First-principles data

We ran rev-vdW-DF2 on Se8Sn3Ta (P-3m1) and found that its unit cell volume (Z = 1) is 302.6 Å³. When As2Ni4Zr (P42/mnm) is calculated with SevenNet-0 (machine-learned potential), the unit cell volume (14 atoms) is 188.6 Å³. We ran r2SCAN+rVV10 on KNaAsSe3 (Cmcm) and found that its unit cell volume (24 atoms) is 680.2 Å³. We ran HSE03 on PtZr3 (Pm-3n) and found that its unit cell volume (8 atoms) is 160.4 Å³. We ran SevenNet-0 (machine-learned potential) on chromium disilicide (I4/mmm) and found that its unit cell volume (Z = 2) is 71.55 Å³. We ran r2SCAN meta-GGA on ordered LaAu2Ga1.5Al0.5 (P-4m2) and found that its unit cell volume is 208.1 Å³ and its number of atoms in the cell is 10. We ran AM05 on AgPt2Zn (P4/mmm) and found that its unit cell volume is 59.09 Å³ and its number of atoms in the cell is 4. When AlBa6In (I4/mmm) is calculated with r2SCAN meta-GGA, the unit cell volume is 836.0 Å³ and the number of formula units Z is 2.